DFT results

Formula, Space group, Method, Remark, Result
Sr6Zn5In, Cmmm, DFT (r2SCAN), -, energy above hull (E_hull) 46 meV/atom; E_coh 1.94 eV per atom; density of states at the Fermi level 0.67 per eV per atom; band-structure Sommerfeld coefficient γ_band 18.8 mJ/(mol K²); volumetric mass density 4.45 g/cm³
monoclinic YIn2AlS6, "C2/c, No. 15", r2SCAN+rVV10, -, entropy of lattice vibrations at 50 K 38 J/(mol K); entropy of lattice vibrations at 100 K 103 J/(mol K); entropy of lattice vibrations at 200 K 219 J/(mol K); entropy of lattice vibrations at 298 K 304 J/(mol K); entropy of lattice vibrations at 600 K 468 J/(mol K); entropy of lattice vibrations at 1000 K 593 J/(mol K)
rhombohedral Ti3N2, "R-3c, No. 167", PBEsol+DMFT, -, coefficient of the T-linear term in the electronic heat capacity 5.295 mJ/(mol K²)
rhombohedral ZnP2N4, "R-3, No. 148", first-order quasi-harmonic phonons in HSE06 (with r2SCAN's k-mesh correction), -, "coefficient of linear thermal expansion αL at room temperature, averaged over directions (HSE06 hybrid functional) 2.3 ×10⁻⁶ K⁻¹; HSE06 average coefficient of linear thermal expansion between 300 and 1000 K 3.7 ×10⁻⁶ K⁻¹; HSE06-calculated mean Grüneisen constant at room temperature 0.68; thermal pressure coefficient γV at room temperature calculated with HSE06 1.51 MPa/K; Reuss bulk modulus BR at room temperature (HSE06) 220.7 GPa; constant-pressure heat capacity Cp at room temperature (HSE06) 100.1 J/(mol K)"
tetragonal YSc5Zn4, "P4/mmm, No. 123", DFT (r2SCAN), -, energy above hull (E_hull) 35 meV/atom; E_coh 3.32 eV per atom; density of states at the Fermi level 0.90 per eV per atom; band-structure Sommerfeld coefficient γ_band 21.3 mJ/(mol K²); volumetric mass density 4.63 g/cm³
tetragonal NbWMo2, "P4/mmm, No. 123", DFT (r2SCAN), -, frequency of the lowest Γ-point optical mode (negative values denote imaginary frequencies) 148.7 cm^-1; mean coefficient of linear thermal expansion at room temperature 4.880 ×10⁻⁶ K⁻¹; α⊥c(300 K) 4.804 ×10⁻⁶ K⁻¹; linear thermal expansivity along c at room temperature 5.030 ×10⁻⁶ K⁻¹; heat-capacity-weighted average of the mode Grüneisen parameters at room temperature 1.587; heat capacity at constant pressure (300 K) 94.72 J/(mol K)
melt-quenched amorphous In20.4Ga10.8Sn4.6Hf2.7O61.5, -, r2SCAN+rVV10, a learned potential made the glass, phonon contribution to the entropy at room temperature 2.54 k_B per atom; zero point energy EZP 64.6 meV/atom
monoclinic AmI2, "P21/c, No. 14", r2SCAN+rVV10, -, constant-volume heat capacity at 50 K 53.1 J/(mol K); constant-volume heat capacity at 100 K 68.1 J/(mol K); constant-volume heat capacity at 200 K 72.9 J/(mol K); constant-volume heat capacity at 298 K 74.1 J/(mol K); constant-volume heat capacity at 600 K 74.7 J/(mol K); constant-volume heat capacity at 1000 K 74.7 J/(mol K)
rhombohedral Mn3RhS6, "R-3, No. 148", DFT (r2SCAN), -, energy above hull (E_hull) 85 meV/atom; E_coh 4.06 eV per atom; density of states at the Fermi level 0.41 per eV per atom; band-structure Sommerfeld coefficient γ_band 9.7 mJ/(mol K²); volumetric mass density 4.37 g/cm³
2H-AuAlO2, P63/mmc, DFT-PBEsol, -, frequency of the lowest Γ-point optical mode (negative values denote imaginary frequencies) 58.36 cm^-1; mean coefficient of linear thermal expansion at room temperature 6.880 ×10⁻⁶ K⁻¹; α⊥c(300 K) 8.255 ×10⁻⁶ K⁻¹; linear thermal expansivity along c at room temperature 4.130 ×10⁻⁶ K⁻¹; heat-capacity-weighted average of the mode Grüneisen parameters at room temperature 1.400; heat capacity at constant pressure (300 K) 74.72 J/(mol K)
orthorhombic CoSn4, "Ccce, No. 68", DFT (r2SCAN), -, energy above hull (E_hull) 87 meV/atom; E_coh 3.47 eV per atom; density of states at the Fermi level 0.38 per eV per atom; band-structure Sommerfeld coefficient γ_band 4.50 mJ/(mol K²); volumetric mass density 7.92 g/cm³; spin-orbit-corrected formation energy per atom 0.090 eV per atom
CrIr3, Pm-3m, DFT (r2SCAN), -, energy above hull (E_hull) 0.0 meV/atom; E_coh 6.46 eV per atom; density of states at the Fermi level 0.70 per eV per atom; band-structure Sommerfeld coefficient γ_band 6.64 mJ/(mol K²); volumetric mass density 18.93 g/cm³; spin-orbit-corrected formation energy per atom -0.252 eV per atom